Task: estimate the r2SCAN with HSE06's shift result for amorphous (TiO2)0.55(GeO2)0.45 (remark: a learned potential made the glass).
Answer: calculated Tauc bandgap E_g 4.247 eV and optical constant n at 633 nm 2.064

Task: estimate the r2SCAN with HSE06's shift result for amorphous (Al2O3)0.329(SiO2)0.414(B2O3)0.1(CaO)0.157 (remark: a learned potential made the glass).
Answer: calculated Tauc bandgap E_g 6.482 eV and optical constant n at 633 nm 1.566

Q: What does r2SCAN with HSE06's shift give for amorphous Si0.7Zr0.18B0.12O0.46N0.98 (remark: a learned potential made the glass)?
A: The calculated Tauc bandgap E_g is 3.298 eV and the optical constant n at 633 nm is 2.022.

Task: estimate the r2SCAN with HSE06's shift result for amorphous Si0.86B0.14O1.43N0.33 (remark: a learned potential made the glass).
Answer: calculated Tauc bandgap E_g 4.83 eV and optical constant n at 633 nm 1.560

Q: What does r2SCAN with HSE06's shift give for amorphous Ge24As11Sb34Te31 (at.%) (remark: a learned potential made the glass; this method failed a lab check: Tauc gap, between like materials)?
A: The calculated Tauc bandgap E_g is 0.294 eV.

Task: estimate the r2SCAN with HSE06's shift result for amorphous (Al2O3)0.602(SiO2)0.305(Na2O)0.093 (remark: a learned potential made the glass).
Answer: calculated Tauc bandgap E_g 5.69 eV and optical constant n at 633 nm 1.602

Task: estimate the r2SCAN with HSE06's shift result for amorphous (Ta2O5)0.562(ZrO2)0.438 (remark: a learned potential made the glass).
Answer: calculated Tauc bandgap E_g 4.725 eV and optical constant n at 633 nm 2.149

Task: estimate the r2SCAN with HSE06's shift result for amorphous Si0.61Al0.27B0.12O1.45N0.24 (remark: a learned potential made the glass).
Answer: calculated Tauc bandgap E_g 6.165 eV and optical constant n at 633 nm 1.572